First-principles data

compound; space group; case; method; remark; formation energy [eV]
In4Al2As5Sb; P3m1; neutral In-on-As antisite (site 1 of 5), 36-atom cell, from the pure elements; rMS-RPBEl; doubtful: it includes the strain energy of another functional's geometry; 2.62
ordered Mg0.5Zn0.5Rh; P4/mmm; neutral Rh_Mg, 32-site supercell, all Δμ = 0 relative to the elemental phases; optPBE-vdW; doubtful: it includes the strain energy of another functional's geometry; 1.64
ZrHfCa2Sb4; P2/m; neutral Hf_Zr, 32-site supercell, all Δμ = 0 relative to the elemental phases; WC; doubtful: it includes the strain energy of another functional's geometry; 0.33
RuBa2N2; I4/mmm; neutral V_Ru, 25-site supercell, all Δμ = 0 relative to the elemental phases; PET-OMat-S (machine-learned potential); doubtful: the cell isn't fully relaxed; 1.25